First-principles data

* La$_2$TeI$_2$ (space group R$\bar{3}$m): r2SCAN+rVV10 volume of the unit cell (hexagonal axes) 575.2 Å³, number of formula units Z 3
* BIBO (BiB$_3$O$_6$): r2SCAN, at 300 K with vibrations unit cell volume (Z = 2) 231.0 Å³, volume per atom 11.55 Å³
* K2CoTlH6 (space group Fm-3m): r2SCAN cell volume V 522.0 Å³, number of atoms in the cell 40, volume per atom 13.05 Å³
* TiRuPtCu (space group Pmmm): WC volume of the conventional unit cell (Z = 1) 54.73 Å³
* FeCo2Pd (space group Pmmm): PET-OMat-S (machine-learned potential) volume of the conventional unit cell (4 atoms) 49.34 Å³
* AlAg2Cu5 (space group C2/m): PBEsol cell volume V (16 atoms) 209.4 Å³
* AlSiSe (space group R$\bar{3}$m): r2SCAN+rVV10 volume of the unit cell (hexagonal axes) 421.4 Å³, number of formula units Z 6
* Sn$_4$CaSe$_3$S$_2$ (space group Cm): PBEsol cell volume V (Z = 2) 505.4 Å³, volume per atom 25.27 Å³
* MoW$_3$S$_6$Te$_2$ (space group Pm): r2SCAN+D3(BJ) volume of the unit cell 239.9 Å³, number of formula units Z 1, volume per atom 19.99 Å³
* Zn$_2$HgRb$_2$Cl$_6$ (space group P$\bar{1}$): r2SCAN+rVV10 unit-cell volume (11 atoms) 329.0 Å³
* In$_3$CdBa (space group I4mm): r2SCAN+rVV10 volume of the conventional unit cell (Z = 2) 288.1 Å³
* Sn$_3$S (space group R$\bar{3}$c): HSE06 unit cell volume (hexagonal axes, Z = 6) 622.8 Å³, volume per atom 25.95 Å³